Q: What does LDA give for lead scandium tantalate (Pb₂ScTaO₆) (P4/mmm, tetragonal)?
A: The volume of the unit cell (10 atoms) is 130.1 Å³.

Task: estimate the Stillinger-Weber (force field) result for Se5 Te1 Zn6 (P3m1, trigonal).
Answer: unit cell volume (12 atoms) 286.0 Å³ and volume per atom 23.84 Å³

Q: What does PBE give for LaY (R-3m)?
A: The unit-cell volume (hexagonal axes, 6 atoms) is 207.0 Å³.

Q: What does PBE+D3(BJ) give for Hf1 S1 Te1 (P3m1, trigonal)?
A: The volume of the conventional unit cell is 75.38 Å³ and the number of atoms in the cell is 3.

Task: estimate the PBEsol result for ordered Hf₀.₅Ti₀.₅N (P6̄m2, hexagonal).
Answer: volume of the conventional unit cell (4 atoms) 41.52 Å³

Task: estimate the r²SCANh result for K₃LaIrO₆ (potassium lanthanum iridium oxide) (R3̄c, rhombohedral).
Answer: unit-cell volume (hexagonal axes, 66 atoms) 1115 Å³

Task: estimate the r²SCAN+U result for Pd₃Ti₂Ta₂O₁₂ (palladium titanium tantalum oxide) (C2/m, monoclinic).
Answer: cell volume 430.5 Å³ and number of atoms in the cell 38

Task: estimate the PET-MAD-S 1.6 (machine-learned potential) result for SnSi3 (P-4m2).
Answer: unit cell volume 93.95 Å³ and number of formula units Z 1

Task: estimate the r2SCAN result for ZrMn4P2 (P4/nmm).
Answer: volume of the conventional unit cell (14 atoms) 206.6 Å³

Task: estimate the PET-OMat-S (machine-learned potential) result for Fe3Al (Fm-3m).
Answer: unit-cell volume (16 atoms) 187.9 Å³

Task: estimate the vdW-DF-cx result for Ge1 Sc2 Te4 (C2/m, monoclinic).
Answer: unit cell volume 403.9 Å³ and number of atoms in the cell 14

Task: estimate the rVV10 result for As1 Ca2 In2 Sb1 (P4mm, tetragonal).
Answer: volume of the conventional unit cell 181.8 Å³ and number of formula units Z 1

Task: estimate the PET-OMat-S (machine-learned potential) result for HfTa₂Si₆ (hafnium tantalum silicide) (C222, orthorhombic).
Answer: unit cell volume (18 atoms) 273.3 Å³ and volume per atom 15.19 Å³

Task: estimate the PET-OMat-S (machine-learned potential) result for Nb₂AsC MAX phase.
Answer: cell volume V 116.8 Å³, number of atoms in the cell 8 and volume per atom 14.60 Å³

Task: estimate the PBEsol result for CuVO₃ (copper vanadium oxide) (Cmcm, orthorhombic).
Answer: unit-cell volume (20 atoms) 273.3 Å³

Task: estimate the PBEsol result for HfZrAg2Cu2Al2 (P-4m2).
Answer: cell volume V (8 atoms) 128.8 Å³